We ran hybrid DFT (HSE06) on KRbNa2S2 [#99] and found that its theoretical smallest direct gap is 3.443 eV. We ran hybrid DFT (HSE06) on CsPdBr3 [#12] (ε_biax = +3% in the (100) plane) and found that its theoretical smallest direct gap is 2.610 eV. We ran r2SCAN+D3(BJ) on strontium orthogermanate [#40] and found that its theoretical smallest direct gap is 3.970 eV. When palladium selenate [#15] (at the lattice parameters of PdSO4) is calculated with hybrid DFT (HSE06), the theoretical smallest direct gap is 3.519 eV. We ran r2SCANh on Ag2CuTaTe4 [#111] (P = 1.5 GPa) and found that its theoretical smallest direct gap is 2.288 eV. We ran DD-r2SCANH on B2AsSb [#115] (uniaxial [001] strain of -2.25%, laterally clamped) and found that its theoretical smallest direct gap is 1.257 eV. We ran evGW0@PBEsol on ScGe2SbTe5 [#156] and found that its theoretical smallest direct gap is 0.661 eV. We ran DD-PBE0 on reidite (ZrSiO4) [I41/a] (+2.4% biaxial strain in the (001) plane) and found that its theoretical smallest direct gap is 6.484 eV. We ran GAM on HfTiNi2Si2 [#160] and found that its theoretical smallest direct gap is 1.136 eV. When a (110) slab of B2NP [#26] (7.5 Å thick film) is calculated with DFT (r2SCAN), the theoretical smallest direct gap is 1.846 eV. We ran PBEsol0+SOC on LuAsO3 [#160] and found that its theoretical smallest direct gap is 6.461 eV, its shear modulus (Hill average) is 26.62 GPa, its Young's modulus (Hill average) is 72.31 GPa, its elastic constant C11 is 171.3 GPa, its elastic constant C12 is 108.5 GPa and its elastic constant C13 is 57.82 GPa. We ran SCC-DFTB+LJ (tight binding) on C20H14S2 [#14] and found that its theoretical smallest direct gap is 1.749 eV. We ran hybrid DFT (HSE06) on zinc tungstate [#88] and found that its theoretical smallest direct gap is 3.823 eV. We ran LC-ωPBE on Y2Ga2AlSb5 [#160] and found that its theoretical smallest direct gap is 5.136 eV. We ran hybrid DFT (HSE06) on Ag2Al2STeSe2 [C2] (+0.5% biaxial strain in the (001) plane) and found that its theoretical smallest direct gap is 2.300 eV. When HPbSeCl [#12] (ε_biax = +3% in the (001) plane) is calculated with DD-r2SCANH+SOC, the theoretical smallest direct gap is 2.870 eV.